Compound & Symmetry & System & Method & Result \\
\hline
Ca2Ni & Pnma & - & r2SCAN+rVV10 & convex hull distance ΔE_hull 9 meV atom⁻¹; cohesive energy per atom 3.17 eV atom⁻¹; density of states at the Fermi level 0.66 per eV per atom; Sommerfeld parameter γ from the bare DOS at EF 4.65 mJ/(mol K²); crystallographic density Dx 2.69 g/cc \\
Ir8 Mg1 & - & (110)-cut slab, approx. thickness: 12 Å, orientation: {100} (parent cubic basis), substitution: Ru for outermost Ir & PBEsol+DMFT & γ 32.985 mJ/(mol K²) \\
B1 Si2 Ti6 & P-62m, hexagonal & - & DFT-r2SCAN & vibrational entropy at 50 K 4.5 J/(mol K); vibrational entropy at 100 K 32.4 J/(mol K); vibrational entropy at 200 K 115.2 J/(mol K); vibrational entropy at 298 K 185.4 J/(mol K); vibrational entropy at 600 K 328.5 J/(mol K); vibrational entropy at 1000 K 440.1 J/(mol K) \\
Ag2 Al1 Ca8 & C2/m, monoclinic & - & DFT-r2SCAN & convex hull distance ΔE_hull 72 meV atom⁻¹; cohesive energy per atom 2.48 eV atom⁻¹; density of states at the Fermi level 0.60 per eV per atom; Sommerfeld parameter γ from the bare DOS at EF 15.6 mJ/(mol K²); crystallographic density Dx 2.57 g/cc \\
Zr2VGa3 & R-3m & - & PBEsol+DMFT & γ 21.732 mJ/(mol K²) \\
Nb2 Pt1 Rh3 & Cmmm, orthorhombic & - & DFT-r2SCAN & convex hull distance ΔE_hull 50 meV atom⁻¹; cohesive energy per atom 6.38 eV atom⁻¹; density of states at the Fermi level 0.77 per eV per atom; Sommerfeld parameter γ from the bare DOS at EF 10.80 mJ/(mol K²); crystallographic density Dx 12.6 g/cc; ΔEf with SOC -0.572 eV atom⁻¹ \\
C2 Ti1 W1 & Amm2, orthorhombic & - & PBEsol+DMFT & γ 4.188 mJ/(mol K²) \\
Ag1 Au5 Ga2 & Immm, orthorhombic & - & DFT-r2SCAN & convex hull distance ΔE_hull 68 meV atom⁻¹; cohesive energy per atom 3.28 eV atom⁻¹; density of states at the Fermi level 0.31 per eV per atom; Sommerfeld parameter γ from the bare DOS at EF 5.76 mJ/(mol K²); crystallographic density Dx 14.67 g/cc; ΔEf with SOC -0.077 eV atom⁻¹ \\
Au5 Cr1 Pd6 & P2/m, monoclinic & - & DFT-r2SCAN & convex hull distance ΔE_hull 15 meV atom⁻¹; cohesive energy per atom 3.89 eV atom⁻¹; density of states at the Fermi level 0.72 per eV per atom; Sommerfeld parameter γ from the bare DOS at EF 20.3 mJ/(mol K²); crystallographic density Dx 14.54 g/cc; ΔEf with SOC -0.131 eV atom⁻¹ \\
SnV4Se8 & C2/m & - & DFT-r2SCAN & convex hull distance ΔE_hull 26 meV atom⁻¹; cohesive energy per atom 4.09 eV atom⁻¹; density of states at the Fermi level 0.20 per eV per atom; Sommerfeld parameter γ from the bare DOS at EF 6.0 mJ/(mol K²); crystallographic density Dx 5.34 g/cc; ΔEf with SOC -0.843 eV atom⁻¹ \\
Cu2 Ge1 & P4/nmm, tetragonal & - & DFT-r2SCAN & convex hull distance ΔE_hull 81 meV atom⁻¹; cohesive energy per atom 3.81 eV atom⁻¹; density of states at the Fermi level 0.34 per eV per atom; Sommerfeld parameter γ from the bare DOS at EF 2.40 mJ/(mol K²); crystallographic density Dx 8.15 g/cc \\
Ba2Ag3Zn4Ga & P-4m2 & - & DFT-r2SCAN & convex hull distance ΔE_hull 63 meV atom⁻¹; cohesive energy per atom 2.37 eV atom⁻¹; density of states at the Fermi level 0.48 per eV per atom; Sommerfeld parameter γ from the bare DOS at EF 11.4 mJ/(mol K²); crystallographic density Dx 6.71 g/cc \\
Ta3W & P4/mmm & - & DFT-r2SCAN & lowest optical phonon frequency at Γ (imaginary shown as negative) 118.7 cm^-1; mean linear thermal expansivity at 300 K 5.875 ppm/°C; mean Gruneisen parameter ⟨γ⟩ (300 K) 1.717; constant-pressure heat capacity at 300 K 100.04 J/(mol K); entropy at 298.15 K 152.96 J/(mol K) \\
La2Sc2Sb2P & I4/mmm & - & r2SCAN+rVV10 & convex hull distance ΔE_hull 109 meV atom⁻¹; cohesive energy per atom 5.00 eV atom⁻¹; density of states at the Fermi level 0.80 per eV per atom; Sommerfeld parameter γ from the bare DOS at EF 13.23 mJ/(mol K²); crystallographic density Dx 5.52 g/cc; ΔEf with SOC -1.281 eV atom⁻¹ \\
Al1 Ir2 Y2 & C2/c, monoclinic & - & DFT-r2SCAN & convex hull distance ΔE_hull 8 meV atom⁻¹; cohesive energy per atom 6.21 eV atom⁻¹; density of states at the Fermi level 0.60 per eV per atom; Sommerfeld parameter γ from the bare DOS at EF 7.05 mJ/(mol K²); crystallographic density Dx 9.61 g/cc; ΔEf with SOC -0.980 eV atom⁻¹ \\
Cd1 S5 Zn4 & P3m1, trigonal & - & DFT-r2SCAN & isochoric molar heat capacity at 50 K 65 J/(mol K); isochoric molar heat capacity at 100 K 134 J/(mol K); isochoric molar heat capacity at 200 K 204 J/(mol K); isochoric molar heat capacity at 298 K 227 J/(mol K); isochoric molar heat capacity at 600 K 243 J/(mol K); isochoric molar heat capacity at 1000 K 247 J/(mol K) \\